Q: What does r²SCAN give for tetragonal CaTiSb (P4/nmm, No. 129)?
A: The formation energy relative to the convex hull is 63 meV per atom, the cohesive energy per atom is 3.92 eV per atom, the electronic DOS g(E<sub>F</sub>) is 0.15 per eV per atom, the γ<sub>band</sub> is 1.08 mJ/(mol K²), the calculated density is 4.67 g cm⁻³ and the spin-orbit-corrected formation energy per atom is -0.810 eV per atom.

Task: estimate the r²SCAN result for tetragonal CaIrAlSi<sub>2</sub> (I-4m2, No. 119).
Answer: formation energy relative to the convex hull 30 meV per atom, cohesive energy per atom 5.13 eV per atom, electronic DOS g(E<sub>F</sub>) 0.25 per eV per atom, γ<sub>band</sub> 2.90 mJ/(mol K²), calculated density 6.22 g cm⁻³ and spin-orbit-corrected formation energy per atom -0.692 eV per atom

Q: What does r²SCAN give for monoclinic Y<sub>6</sub>IrSe<sub>5</sub> (C2/m, No. 12)?
A: The formation energy relative to the convex hull is 0.0 meV per atom, the cohesive energy per atom is 5.60 eV per atom, the electronic DOS g(E<sub>F</sub>) is 0.58 per eV per atom, the γ<sub>band</sub> is 16.4 mJ/(mol K²), the calculated density is 6.27 g cm⁻³ and the spin-orbit-corrected formation energy per atom is -1.892 eV per atom.

Task: estimate the r²SCAN result for tetragonal Ca<sub>3</sub>YZn<sub>4</sub> (P4/mmm, No. 123).
Answer: formation energy relative to the convex hull 25 meV per atom, cohesive energy per atom 2.30 eV per atom, electronic DOS g(E<sub>F</sub>) 0.60 per eV per atom, γ<sub>band</sub> 11.36 mJ/(mol K²) and calculated density 4.08 g cm⁻³

Task: estimate the PBEsol+DMFT result for TaNbS4 (P2/m).
Answer: electronic specific heat coefficient C<sub>el</sub>/T 7.260 mJ/(mol K²)

Q: What does r²SCAN give for tetragonal TiVGe (I4/mmm, No. 139)?
A: The formation energy relative to the convex hull is 0.0 meV per atom, the cohesive energy per atom is 5.05 eV per atom, the electronic DOS g(E<sub>F</sub>) is 0.44 per eV per atom, the γ<sub>band</sub> is 3.09 mJ/(mol K²) and the calculated density is 6.30 g cm⁻³.

Q: What does r²SCAN give for tetragonal Ru<sub>2</sub>NiSi (P4/mmm, No. 123)?
A: The formation energy relative to the convex hull is 63 meV per atom, the cohesive energy per atom is 5.81 eV per atom, the electronic DOS g(E<sub>F</sub>) is 0.53 per eV per atom, the γ<sub>band</sub> is 4.96 mJ/(mol K²) and the calculated density is 9.88 g cm⁻³.

Q: What does r2SCAN+rVV10 give for amorphous As20Ge15Se45Te20 (remark: a learned potential made the glass)?
A: The vibrational entropy S<sub>vib</sub> at 300 K is 5.12 k_B per atom and the energy of zero-point motion is 25.5 meV per atom.

Task: estimate the r²SCAN result for Zr4Zn2O (C2/m).
Answer: phonon entropy at 50 K 19.6 J/(mol K), phonon entropy at 100 K 70.7 J/(mol K), phonon entropy at 200 K 159.6 J/(mol K), phonon entropy at 298 K 221.9 J/(mol K), phonon entropy at 600 K 338.1 J/(mol K) and phonon entropy at 1000 K 426.3 J/(mol K)

Q: What does PBEsol+DMFT give for cubic ordered Zr<sub>0.5</sub>Hf<sub>0.5</sub>V<sub>2</sub> (F-43m, No. 216)?
A: The electronic specific heat coefficient C<sub>el</sub>/T is 18.654 mJ/(mol K²).
Experiment gives Zr0.5Hf0.5V2 (alloy, Laves phase, Fd-3m) a Sommerfeld coefficient of 84.9 mJ/(mol K²).

Task: estimate the r²SCAN result for tetragonal Ta<sub>4</sub>FePt (P4/mcc, No. 124).
Answer: formation energy relative to the convex hull 95 meV per atom, cohesive energy per atom 7.27 eV per atom, electronic DOS g(E<sub>F</sub>) 0.82 per eV per atom, γ<sub>band</sub> 11.58 mJ/(mol K²), calculated density 16.24 g cm⁻³ and spin-orbit-corrected formation energy per atom -0.258 eV per atom